| Crystal | Space group | Functional | Result |
|---|---|---|---|
| orthorhombic Ba2MnSe3 | Pnma | r2SCAN+rVV10 | rms vibrational amplitude of barium along a single axis at T = 298 K 0.104 Å; rms vibrational amplitude of manganese along a single axis at T = 298 K 0.105 Å; rms vibrational amplitude of selenium along a single axis at T = 298 K 0.104 Å |
| monoclinic Ba2MgGa2P4 | C2/m | r2SCAN meta-GGA | rms vibrational amplitude of barium along a single axis at T = 298 K 0.109 Å; rms vibrational amplitude of magnesium along a single axis at T = 298 K 0.146 Å; rms vibrational amplitude of gallium along a single axis at T = 298 K 0.099 Å; rms vibrational amplitude of phosphorus along a single axis at T = 298 K 0.097 Å |